Calculations on trigonal dititanium carbide in R-3m with r2SCAN yield a density of states N(E) averaged over approximately EF ± 0.4 eV of 0.640 states/eV per atom. Calculations on La2Pt3AuAs4 in P-4m2 with r2SCAN yield an ε2 at 3 eV excluding the intraband (Drude) term of 13 and an ε2 at 5 eV excluding the intraband (Drude) term of 8.3. Calculations on Sr6NiAg in P-31c with r2SCAN yield a μ_0M_s of 0.001 T and a spin polarization of the density of states at the Fermi level of -7 %. Calculations on AgCrF5 in Immm (spins ferromagnetic) with LDA yield a total magnetic moment per atom of 0.29 μ_B/atom. With r2SCAN, we obtain for Mg6PdGa3 in P21/m a density of states at the Fermi energy of 0.27 per eV per atom. With r2SCAN, we obtain for Sc3MnAl3Sn2 in P-62m a max. atomic-sphere spin moment ms of 3.06 Bohr magnetons. Calculations on Pd4Pt4Au in I4/mmm with r2SCAN yield an interband ε2 averaged over 800–2500 nm of 51. Calculations on Sc3IrAl3Si2 in P-62m with r2SCAN yield a DOS at EF with SOC of 0.28 per eV per atom and a SOC-corrected cohesive energy of 5.20 eV atom⁻¹. Calculations on BaSe(100) grown on AgSbF6(100) with r²SCAN+rVV10 yield an interfacial work of separation of 0.88 J/m2, a shortest nearest-neighbor distance across the interface of 2.43 angstrom and an interfacial dipole of -0.85 eV. With r²SCAN+rVV10, we obtain for WSe2(0001) grown on FeGa3(111) an interfacial work of separation of 0.57 J/m2, a shortest nearest-neighbor distance across the interface of 2.55 angstrom and an interfacial dipole of -0.01 eV. Calculations on Fe4Co3PtB4 in Amm2 with PBEsol (remark: doubtful: two programs disagree under PBEsol) yield a reflectance R at λ = 589 nm of 56.21 %, an Im(ñ) at 589 nm of 3.407 and an Im(ñ) at 193 nm of 1.969. With r²SCAN+U+rVV10 shifted to the HSE06 gap, we obtain for Fe2AuBr8 in C2/m a computed blueshift of the absorption onset from the bandgap of 0.08 eV, a photon energy at which the direct absorption coefficient reaches 10 μm⁻¹ of 2.21 eV, a direct-transition absorption coefficient α(589 nm) of 8.9 per μm and a theoretical maximum power conversion efficiency of a 0.5 μm thick solar cell from direct absorption of 24.0 %. Calculations on TmNiSb in F-43m (at a temperature of 600 K) with r2SCAN yield a median mean free path of heat carriers of 20 nm, a median vg (heat carriers) of 2.3 km/s and a median heat-carrier lifetime of 8.1 ps. With r2SCAN, we obtain for Cu3VSe2S2 in Cmm2 a stiffness matrix element C11 of 83.0 GPa, a stiffness matrix element C12 of 33.3 GPa, a stiffness matrix element C13 of 20.0 GPa, a stiffness matrix element C22 of 74.1 GPa, a stiffness matrix element C23 of 20.2 GPa and a stiffness matrix element C33 of 88.6 GPa. With r2SCAN, we obtain for Y2Sc3Rh2 in C2/m (remark: metallic, and in good metals electrons carry most of the heat) a ratio of bulk modulus to shear modulus of 2.58, a vl of 4.41 km/s, a shear wave velocity of 2.23 km/s, an average sound speed v_avg of 2.50 km/s, a Debye temperature θD of 262 K and a lower limit of lattice thermal conductivity of 0.61 W/mK. With HSE06 with spin–orbit coupling, we obtain for tetragonal ruthenium sesquisilicide an intrinsic σ/τ at 600 K of 0.0011 ×10¹⁸ per Ω m s and an intrinsic σ/τ at 900 K of 0.033 ×10¹⁸ per Ω m s. With r²SCAN with HSE06 band edges, we obtain for Y_i in Y4Ga2O9 in P21/c (at the chemical potential limit most favorable to the defect) (remark: further charges may be stable) a defect formation energy at mid-gap of 1.44 eV. Calculations on SrCa3Br8 in R-3m with r²SCAN+rVV10 yield a shortest Ca–Br distance of 2.90 angstrom and a shortest Sr–Br distance of 3.02 angstrom. With r²SCAN+D4, we obtain for ordered Hg0.4Zn0.6Se0.8Te0.2 in R3m (remark: doubtful: it includes the strain energy of another functional's geometry) a ΔEf of -0.51 eV atom⁻¹. With r2SCAN, we obtain for Ta3CoAl2N in Fd-3m a density of states at the Fermi energy of 0.47 per eV per atom. Calculations on the Bi(0001)–BeO(11−20) (wurtzite type) interface with r²SCAN+rVV10 (remark: this method failed a lab check: a work of adhesion's change between two substrates) yield an interfacial work of separation of 0.26 J/m2, a Wad (capped at 2γ_metal) of 0.26 J/m2 and a Young's contact angle of 100 deg. With r²SCAN+U, we obtain for YCoFeO5 in P21/c an atomic volume of 10.9 Å3/atom. With LDA, we obtain for ordered Hf0.5Zr0.5B in P4/mmm a ΔEf of -0.40 eV atom⁻¹. Calculations on P-62m TaN(10-10) on I4/m Ba2CaWO6(101) with r²SCAN+rVV10 yield a shortest nearest-neighbor distance across the interface of 2.02 angstrom and an interfacial dipole of 3.43 eV. Calculations on LiAg3Br4 in I-42m with r2SCAN yield a lattice constant a of 6.146 angstrom and a unit cell dimension c of 12.22 angstrom. Calculations on CaPd3Si2 in Imma with r2SCAN yield an atomic volume of 16.7 Å3/atom. With r²SCAN+rVV10, we obtain for mercury peroxide in Pbca a bulk modulus K of 65 GPa. Calculations on Y4Au2In5 in P2/m with r2SCAN (remark: metallic, and in good metals electrons carry most of the heat) yield a ratio of bulk modulus to shear modulus of 1.97, a vl of 3.77 km/s, a shear wave velocity of 2.08 km/s, an average sound speed v_avg of 2.31 km/s, a Debye temperature θD of 236 K and a lower limit of lattice thermal conductivity of 0.52 W/mK. Calculations on HfIrSn in P-62m with r2SCAN yield a max. NQR freq. (Hf) of 145 MHz, an electric field gradient Vzz at Sn of -3.48 ×10²¹ V/m² and an EFG asymmetry parameter η at the Sn site of 0.25. Calculations on Ge_Al–N_i in aluminum nitride with PBE0 yield an ε(+2/+1) − Ev of 1.72 eV, an ε(+1/0) − Ev of 2.29 eV and an ε(0/-2) − Ev of 4.91 eV. With HSE06, we obtain for HfZrCO in P4/mmm a computed VBM–CBM gap of 0.00 eV. With r2SCAN, we obtain for MgRu2Ir3 in P4mm a crystallographic density Dx of 15.52 g/cc, an E_compound − E_competing phases of 114 meV atom⁻¹, an atomization energy per atom of 6.03 eV atom⁻¹ and a Fermi-level density of states of 0.74 per eV per atom.